{"compound": "orthorhombic MoVAlO7", "space_group": "Pnma, orthorhombic", "method": "r2SCAN meta-GGA", "absolute value of the nuclear quadrupole coupling constant of vanadium [MHz]": 4.41, "highest zero-field quadrupole resonance frequency of the V nuclei [MHz]": 0.874, "EFG V_zz (Mo) [×10²¹ V/m²]": 4.57, "Mo-site field-gradient asymmetry parameter": 0.55, "absolute value of the nuclear quadrupole coupling constant of molybdenum [MHz]": 2.43, "highest zero-field quadrupole resonance frequency of the Mo nuclei [MHz]": 0.694}
{"compound": "C6H16Cl4N4Pt", "space_group": "P21/c", "method": "r²SCAN+rVV10", "carbon 2p occupation number per atom": 2.8, "normalized first moment of the occupied C 2p projected density of states about the VBM [eV]": -4.60, "chlorine 3p occupation number per atom": 5.4, "normalized first moment of the occupied Cl 3p projected density of states about the VBM [eV]": -2.04}
{"compound": "Zn8SSe7", "space_group": "P3m1", "system": "neutral Se vacancy (site 1 of 7), 48-atom cell, from the pure elements", "method": "HSE06 hybrid DFT", "remark": "doubtful: it includes the strain energy of another functional's geometry", "formation enthalpy [eV]": 3.78}
{"compound": "rhombohedral IrY3O6", "space_group": "R-3, rhombohedral", "method": "r2SCAN meta-GGA", "Fröhlich coupling constant α for electrons": 4.28, "polaron binding energy for electrons [meV]": 274, "Fröhlich electron-phonon coupling parameter for holes": 5.40, "stabilisation energy of the hole polaron [meV]": 353, "averaged LO-phonon energy E_LO [meV]": 60}
{"compound": "cubic In4Zn4Pd4IrLi3", "space_group": "Fm-3m, cubic", "system": "(331) face", "method": "r²SCAN+rVV10", "surface energy [J m-2]": 1.20}
{"compound": "Ti4WRu3", "space_group": "P4/mmm", "method": "GGA-PBEsol", "remark": "without LO-TO splitting", "maximum zone-center phonon frequency (no LO-TO splitting) [1/cm]": 364}
{"compound": "orthorhombic PtTh3", "space_group": "Cmcm, orthorhombic", "method": "r2SCAN meta-GGA", "reflectivity at 450 nm [%]": 69, "reflectivity at 550 nm [%]": 72, "reflectivity at 633 nm [%]": 73, "reflectivity at 650 nm [%]": 73}
{"compound": "KZnF3 (110) covered by GdScO3 (001)", "method": "r²SCAN+rVV10 with HSE06 band edges", "remark": "4f levels left out", "E_v(GdScO3) - E_v(KZnF3) [eV]": 2.10, "E_c(GdScO3) - E_c(KZnF3) [eV]": 2.00}
{"compound": "monoclinic Au2BaGeSe2S2", "space_group": "C2, monoclinic", "system": "mobile holes (h⁺)", "method": "r²SCAN+SOC", "remark": "The undoped crystal's own electrons and holes change the coefficient by 10 μV/K or more up to 10¹⁸ per cm³ at 900 K, and the second set's often at heavier doping and lower temperature too. Those values hang on the gap, and on giving electrons and holes the same relaxation time. r2SCAN usually makes a gap too narrow. HSE06 gives these bands a gap of 1.38 eV", "thermoelectric power at 300 K and a carrier density of 1e+18 cm⁻³ [μV K⁻¹]": 434, "thermoelectric power at 300 K and a carrier density of 1e+19 cm⁻³ [μV K⁻¹]": 240, "thermoelectric power at 300 K and a carrier density of 1e+20 cm⁻³ [μV K⁻¹]": 82, "thermoelectric power at 300 K and a carrier density of 1e+21 cm⁻³ [μV K⁻¹]": 16}
{"compound": "cubic IrCoTi2", "space_group": "Fm-3m, cubic", "method": "r2SCAN meta-GGA", "bulk modulus B_0 [GPa]": 202}
{"compound": "orthorhombic MoW2Nb", "space_group": "Immm, orthorhombic", "method": "MS0", "remark": "doubtful: it includes the strain energy of another functional's geometry", "formation energy from the elements [eV per atom]": -0.09}
{"compound": "1L-Bi2Te2Se/1L-WSe2", "method": "r²SCAN+rVV10", "interlayer binding energy [meV Å⁻²]": 15.3, "interface spacing [Å]": 3.62}
{"compound": "monoclinic NpAu2Cs2Te4", "space_group": "C2/m, monoclinic", "method": "HSE06 hybrid DFT", "computed lowest direct bandgap [eV]": 1.05}
{"compound": "cubic Zn3NiTi", "space_group": "Pm-3m, cubic", "method": "r2SCAN meta-GGA", "modulus of rigidity (G) [GPa]": 68.3, "modulus of elasticity [GPa]": 175, "ν": 0.28, "crystal density [g cm⁻³]": 7.36, "hydrostatic bulk modulus [GPa]": 135, "elastic anisotropy (universal index)": 1.9}
{"compound": "rhombohedral PaOSCl", "space_group": "R3m, rhombohedral", "method": "r²SCAN+rVV10 shifted to the HSE06 gap", "lowest photon energy with direct absorption coefficient α_dir ≥ 1 μm⁻¹ [eV]": 3.01, "computed excess of the optical onset over the energy gap [eV]": 0.22, "lowest photon energy with direct absorption coefficient α_dir ≥ 10 μm⁻¹ [eV]": 3.09, "α_dir(589 nm) [per μm]": 0.00, "ideal solar cell efficiency for a 0.5 μm thick absorber with direct absorption only [%]": 4.1}
{"compound": "orthorhombic Ga3Pt5", "space_group": "Cmmm, orthorhombic", "method": "r2SCAN meta-GGA", "elastic constant C44 [GPa]": 90.9, "elastic constant C55 [GPa]": 27.0, "elastic constant C66 [GPa]": 71.6}
{"compound": "tetragonal BiOSe", "space_group": "I4/mmm, tetragonal", "method": "HSE06+SOC", "Seebeck coefficient S of the undoped material at 600 K [μV K⁻¹]": -287, "Seebeck coefficient S of the undoped material at 900 K [μV K⁻¹]": -223}
{"compound": "cubic SnBi12O20", "space_group": "I23, cubic", "method": "r²SCAN shifted to the HSE06 gap", "lowest photon energy with direct absorption coefficient α_dir ≥ 10 μm⁻¹ [eV]": 4.12, "α_dir(589 nm) [per μm]": 0.00, "ideal solar cell efficiency for a 0.5 μm thick absorber with direct absorption only [%]": 0.0}
{"compound": "rhombohedral Zn2SSe", "space_group": "R3m, rhombohedral", "system": "under biaxial strain of +2% in the (0001) plane, other dimensions fixed", "method": "r2SCAN meta-GGA", "average nearest-neighbor distance [Å]": 2.389, "distance from sulfur to the closest atom in its first coordination shell [Å]": 2.347, "longest S bond length in the first coordination shell [Å]": 2.407}
{"compound": "cubic AlIrMnTa", "space_group": "F-43m, cubic", "method": "r2SCAN meta-GGA", "square root of the per-axis mean-square displacement (MSD) of Ta at 0 K [Å]": 0.026, "square root of the per-axis mean-square displacement (MSD) of Mn at 0 K [Å]": 0.036, "square root of the per-axis mean-square displacement (MSD) of Ir at 0 K [Å]": 0.025, "square root of the per-axis mean-square displacement (MSD) of Al at 0 K [Å]": 0.046}
{"compound": "rhombohedral NaFr4Cl5", "space_group": "R-3m, rhombohedral", "method": "r²SCAN+rVV10", "distance to the convex hull [meV/atom]": 83, "crystal density [g cm⁻³]": 4.69, "formation energy with SOC [eV per atom]": -2.161}
{"compound": "trigonal Ca2SrP2", "space_group": "P-3m1, trigonal", "system": "T/K = 600", "method": "r²SCAN+rVV10", "median mean free path (MFP) of heat-conducting phonons [nm]": 18, "v_median of heat-carrying phonons [km/s]": 3.1, "median lifetime of heat-carrying phonons [ps]": 5.1}
{"compound": "orthorhombic AlNa3P2", "space_group": "Ibam, orthorhombic", "method": "r2SCAN meta-GGA", "Fröhlich effective mass for holes [m0]": 2.3, "m_e* (Fröhlich model) [m0]": 0.50}
{"compound": "orthorhombic AlPdTi2", "space_group": "Cmmm, orthorhombic", "method": "r2SCAN meta-GGA", "average Bader charge of Ti [e]": 1.04, "average Bader charge of Pd [e]": -1.67, "average Bader charge of Al [e]": -0.41}
{"compound": "triclinic HfScC2N5", "space_group": "P-1, triclinic", "method": "r²SCAN+rVV10", "formation energy from the elements [eV per atom]": -0.99}
{"compound": "melt-quenched amorphous (HfO2)0.72(SrO)0.18(MgO)0.1", "method": "r²SCAN+rVV10", "remark": "a learned potential made the glass", "mass per unit volume [g cm⁻³]": 8.120, "modulus of elasticity [GPa]": 126.589, "mean cationic coordination number ⟨CN⟩": 6.239, "average bond length [Å]": 2.198, "formation energy per atom [eV per atom]": -3.614}
{"compound": "orthorhombic TiPb3O6", "space_group": "Cmc2_1, orthorhombic", "method": "r²SCAN+rVV10", "magnetization M [μB per atom]": 0.00}
{"compound": "tetragonal NiCo2MgC", "space_group": "P4/mmm, tetragonal", "method": "r2SCAN meta-GGA", "plasma frequency ω_p [eV]": 1.48, "r.m.s. Fermi speed [×10⁵ m/s]": 2.36, "ρ_0 × λ [×10⁻¹⁶ Ω m²]": 79.3, "smallest principal plasma frequency [eV]": 1.44, "largest principal plasma frequency [eV]": 1.50, "product of bulk resistivity and mean free path (ρ_0λ) along the optimal axis [×10⁻¹⁶ Ω m²]": 66.6}
{"compound": "monoclinic Sn5GeTe7", "space_group": "C2/m, monoclinic", "method": "r²SCAN+rVV10", "tin 5s occupation number per atom": 1.8, "barycentre of the filled part of the Sn 5s band referenced to the Fermi energy [eV]": -6.38, "tin 5p occupation number per atom": 2.1, "germanium 4s occupation number per atom": 1.9, "barycentre of the filled part of the Ge 4s band referenced to the Fermi energy [eV]": -7.47, "germanium 4p occupation number per atom": 2.1}
{"compound": "trigonal SmLi3Sb2", "space_group": "P-3m1, trigonal", "method": "r2SCAN meta-GGA", "bulk modulus B_0 [GPa]": 46}
{"compound": "rhombohedral Al4Ga3P6As", "space_group": "R3m, rhombohedral", "method": "ωB97X", "remark": "doubtful: the result may have an error that comes from the set-up or the analysis", "computed band gap [eV]": 10.38}
{"compound": "tetragonal CoFeGe4", "space_group": "P4/nbm, tetragonal", "method": "r2SCAN meta-GGA", "crystal density [g cm⁻³]": 7.89, "decomposition energy (negative if stable) [meV/atom]": 188, "cohesion energy [eV per atom]": 4.04, "density of states at the Fermi level [per eV per atom]": 0.37}